Calculated properties

Calculations on a two-dimensional (2D) nanosheet of MoSeTe in Pmma (1 layer) with PBE+D3(BJ) yield a cleavage energy of 0.57 J/m². Calculations on a sheet of Bi3Se4 in R-3m (1 layer) with PBE+D3 yield a cleavage energy of 0.38 J/m². Calculations on a two-dimensional (2D) nanosheet of S2Ti in P-3m1 (2 layers) with DFT (LDA) yield a cleavage energy of 0.38 J/m². With PET-OMat-S+D3(BJ) (machine-learned potential), we obtain for a two-dimensional (2D) nanosheet of Ga3In3Se4Te2 in Cm (1 layer) a cleavage energy of 0.30 J/m². Calculations on a two-dimensional (2D) nanosheet of SbScSe2Te in R3m (2 layers) with PET-OMat-S+D3(BJ) (machine-learned potential) yield a cleavage energy of 0.44 J/m². Calculations on a two-dimensional (2D) nanosheet of In2SSe in P2_1/m (2 layers) with PET-MAD-S 1.6+D3(BJ) (machine-learned potential) yield a cleavage energy of 0.47 J/m². Calculations on a two-dimensional (2D) nanosheet of α-GeS (2 layers) with rev-vdW-DF2 yield a cleavage energy of 0.51 J/m². With RPBE+D3, we obtain for a two-dimensional (2D) nanosheet of BiSbSe2Te in R3m (1 layer) a cleavage energy of 0.30 J/m². With PBE+D3(BJ), we obtain for a two-dimensional (2D) nanosheet of P-AuBr (2 layers) a cleavage energy of 0.31 J/m². With DFT (LDA), we obtain for a two-dimensional (2D) nanosheet of Te2Zr in P-3m1 (1 layer) a cleavage energy of 0.31 J/m². With PBE+D3(BJ), we obtain for a two-dimensional (2D) nanosheet of MoS4W in C2/m (2 layers) a cleavage energy of 0.56 J/m². With PBE+D3(BJ), we obtain for a two-dimensional (2D) nanosheet of GeSb4SnTe8 in Cm (1 layer) a cleavage energy of 0.48 J/m². With PBE+D3(BJ), we obtain for a two-dimensional (2D) nanosheet of α-Cl3Ti in R-3 (3 layers) a cleavage energy of 0.25 J/m². Calculations on a two-dimensional (2D) nanosheet of MgO2Pb in P4mm (4 layers) with rev-vdW-DF2 yield a cleavage energy of 0.20 J/m². Calculations on a two-dimensional (2D) nanosheet of Cl2NiO2Sn in Pmm2 (1 layer) with DFT (LDA) yield a cleavage energy of 0.32 J/m². Calculations on a sheet of 1T-TiSe2 in P-3m1 (2 layers) with optB88-vdW yield a cleavage energy of 0.43 J/m². With PBE+D3(BJ), we obtain for a sheet of HfTaS2Se2 in Pm (2 layers) a cleavage energy of 0.53 J/m². With rev-vdW-DF2, we obtain for a two-dimensional (2D) nanosheet of BiSbSnTe4 in R3m (1 layer) a cleavage energy of 0.32 J/m². Calculations on a two-dimensional (2D) nanosheet of graphite (C) in P6_3/mmc (2 layers) with DFT (LDA) yield a cleavage energy of 0.15 J/m². With PBE+D3(BJ), we obtain for a sheet of WSeS in C2/m (2 layers) a cleavage energy of 0.57 J/m². With MACE-MPA-0+D3(BJ) (machine-learned potential), we obtain for a two-dimensional (2D) nanosheet of Bi2SSb2Te5 in Pm (2 layers) a cleavage energy of 0.42 J/m². Calculations on a two-dimensional (2D) nanosheet of HfPtSSe3 in Pm (2 layers) with DFT (LDA) yield a cleavage energy of 0.35 J/m². With rev-vdW-DF2, we obtain for a two-dimensional (2D) nanosheet of tetragonal OSn (1 layer) a cleavage energy of 0.41 J/m². With PBE+D3(BJ), we obtain for a sheet of InGa3Se2S2 in Pm (2 layers) a cleavage energy of 0.29 J/m². Calculations on a sheet of BiInSe3 in R3m (3 layers) with MACE-MPA-0+D3(BJ) (machine-learned potential) yield a cleavage energy of 0.38 J/m². Calculations on a sheet of MoSTe in R3m (2 layers) with PBE+D3(BJ) yield a cleavage energy of 0.79 J/m². With PBE+D4, we obtain for a two-dimensional (2D) nanosheet of Bi2Se2Te in C2/m (2 layers) a cleavage energy of 0.42 J/m². With LDA (VWN), we obtain for a two-dimensional (2D) nanosheet of 2H-S2Sn in P-3m1 (3 layers) (remark: doubtful: it includes the strain energy of another functional's geometry) a cleavage energy of 0.18 J/m². With PBE+D3(BJ), we obtain for a two-dimensional (2D) nanosheet of GaSSeTl in P3m1 (1 layer) a cleavage energy of 0.33 J/m². Calculations on a two-dimensional (2D) nanosheet of CuO2Sn in Cm (1 layer) with PBE+rVV10L (remark: doubtful: it includes the strain energy of another functional's geometry) yield a cleavage energy of 0.41 J/m². Calculations on a sheet of W2Mo2Se7Te in Pm (1 layer) with MACE-MPA-0+D3(BJ) (machine-learned potential) yield a cleavage energy of 0.49 J/m². With DFT (LDA), we obtain for a two-dimensional (2D) nanosheet of BN in P-6m2 (1 layer) a cleavage energy of 0.16 J/m².